formula	space group	method	remark	result
tetragonal Cu$_2$SiTe$_4$	P$\bar{4}$2m	r2SCAN+rVV10	-	spectral width of the indefinite-permittivity range 0.00 eV; average interband ε₂ between 800 and 2500 nm 11
Co2VGa	P4/mmm	r²SCAN	-	Co–V nearest-neighbor distance 2.45 angstrom; Co–Ga nearest-neighbor distance 2.52 angstrom
Co3MnSe4	P-43m	r²SCAN	-	E$_{hull}$ 66 meV atom⁻¹; cohesive energy (E$_{coh}$) 3.84 eV per atom; crystal density 5.30 g/cm³
orthorhombic MnRhZn$_4$	Immm	r²SCAN	metallic, and in good metals electrons carry most of the heat	Pugh's ductility index (B/G) 1.80; compressional wave velocity 5.22 km s⁻¹; shear-wave speed c$_s$ 2.95 km s⁻¹; average sound velocity 3.28 km s⁻¹; θ$_{Debye}$ 408 K; κ$_{ph}$,min 1.1 W/(m K)
cubic AsCu$_4$Pd	F$\bar{4}$3m	PET-OMAD-S (machine-learned potential)	-	formation energy 0.04 eV per atom
tetragonal FeIr	I4$_1$/amd	r²SCAN	-	net magnetic moment μ 0.00 μB per atom
triclinic IrMn$_2$	P$\bar{1}$	r²SCAN	-	largest local moment 3.65 Bohr magnetons; saturation magnetization 0.00 T; absolute spin polarisation at the Fermi level 0.00 %; energy of the lowest non-ferromagnetic order relative to the ferromagnetic state -282.8 meV per magnetic atom
tetragonal AgCuGa$_2$Se$_4$	I$\bar{4}$	r²SCAN	-	m$_h$* (Fröhlich model) 0.47 m0; Frohlich mass (electron) 0.082 m0